Computed values

At the r2SCAN level, Sc4CoRu (P4/mmm, no. 123) shows a bulk modulus of 81 GPa.